Simulation summary

At the rev-vdW-DF2 level, La4Se3 (space group R-3m) shows a volume of the conventional unit cell (hexagonal axes, Z = 3) of 643.3 Å³ and a volume per atom of 30.64 Å³.
According to Stillinger-Weber (force field), ordered Cd₀.₅Hg₀.₅Se₀.₅Te₀.₅ (space group #160) has a unit cell volume (hexagonal axes, 12 atoms) of 370.7 Å³.
According to r²SCAN, NiPtSi₃ (space group #164) has a cell volume V (10 atoms) of 142.7 Å³.
At the GGA-PBEsol level, Y5P4Sb (space group R-3m) shows a cell volume V (hexagonal axes) of 695.1 Å³, a number of formula units Z of 3 and a volume per atom of 23.17 Å³.
At the LAK level, Li₂Mg₃Si₂ (space group #160) shows a conventional cell volume (hexagonal axes, 21 atoms) of 378.6 Å³ and a volume per atom of 18.03 Å³.
According to r²SCAN+D3(BJ), HfSn2Se6 (space group R-3) has a unit-cell volume (hexagonal axes) of 711.8 Å³ and a number of atoms in the cell of 27.
According to r²SCAN, PdTeI (space group #131) has a unit-cell volume (12 atoms) of 365.2 Å³.
At the r²SCAN level, K₃HP₂O₆F₂ (space group #9) shows a cell volume (56 atoms) of 782.9 Å³.
According to r²SCAN, Zr₃P (space group #86) has a unit-cell volume of 631.4 Å³ and a number of formula units Z of 8.
At the GGA-PBEsol level, CuAuB₂S₄ (space group #1) shows a volume of the unit cell (8 atoms) of 130.3 Å³ and a volume per atom of 16.28 Å³.
According to HSE06+D3, tin disulfide (SnS₂) (space group #166) has a volume of the unit cell (hexagonal axes) of 587.8 Å³ and a number of formula units Z of 9.
At the GGA-PBEsol level, Ir4Ni2Pd3 (space group Immm) shows a volume of the unit cell of 242.3 Å³ and a number of atoms in the cell of 18.
At the GGA-PBEsol level, Fe3VN4 (space group P-43m) shows a unit cell volume of 75.60 Å³ and a number of atoms in the cell of 8.
According to r²SCAN-L, Zr₂InB₂ (space group #65) has a volume of the conventional unit cell of 154.4 Å³ and a number of atoms in the cell of 10.
According to HSE, Cd₂HgZnS₃Se (space group #6) has a unit cell volume of 199.5 Å³, a number of formula units Z of 1 and a volume per atom of 24.93 Å³.
At the r²SCAN level, Ti₄NbRh₅ (space group #123) shows a cell volume V of 149.3 Å³ and a number of atoms in the cell of 10.
According to r²SCAN, TaNbPtCo₃ (space group #160) (remark: doubtful: the cells may be in different spin or electronic states, so their differences needn't come from the stated change) has a cell volume (hexagonal axes) of 241.5 Å³ and a number of atoms in the cell of 18.
According to SOGGA11, Al₄Nb₃C₆ (space group #166) has a cell volume V (hexagonal axes) of 440.7 Å³ and a number of formula units Z of 3.
According to HSE, Cd₃SbBr₃ (space group #221) has a unit-cell volume (Z = 1) of 200.4 Å³ and a volume per atom of 28.63 Å³.
At the GGA-PBEsol level, ordered BaZr₀.₂₅Ti₀.₇₅O₃ (space group #229) shows a unit cell volume (40 atoms) of 520.8 Å³.
At the r²SCAN+SOC level, CaLaGaSn (space group #38) shows a cell volume V of 235.4 Å³, a number of formula units Z of 2 and a volume per atom of 29.42 Å³.
At the r²SCAN level, beta-cesium chloride shows a unit cell volume (Z = 4) of 343.7 Å³.
According to r²SCAN+rVV10, Hg₃₂Be₇RhSe₄₀ (space group #81) has a unit cell volume of 2095 Å³ and a number of formula units Z of 1.
At the r²SCAN+U level, sodium trivanadate (NaV₃O₈) (space group #13) shows a cell volume (24 atoms) of 261.8 Å³.